- Al5GaSb5As (P1): PBEsol unit cell volume (12 atoms) 335.1 Å³
- RbKInF5 (Pmmm): PET-MAD-S 1.6 (machine-learned potential) unit cell volume 160.7 Å³, number of formula units Z 1
- TeSO4 (Cc): r²SCAN+rVV10 unit cell volume (Z = 4) 346.6 Å³
- Sn2Ge2Si3 (R3m): GFN1-xTB (tight binding) cell volume V (hexagonal axes) 1071 Å³, number of atoms in the cell 42
- Nb3W (R-3m): PBEsol unit-cell volume (hexagonal axes, 12 atoms) 203.1 Å³, volume per atom 16.93 Å³
- TaAs (Pnma): r2SCAN unit-cell volume 142.6 Å³, number of formula units Z 4
- CBi (C2/m): r²SCAN+rVV10 volume of the unit cell (8 atoms) 225.2 Å³, volume per atom 28.15 Å³
- NaCd2 (P6/mmm): r²SCAN+rVV10 unit-cell volume 69.39 Å³, number of formula units Z 1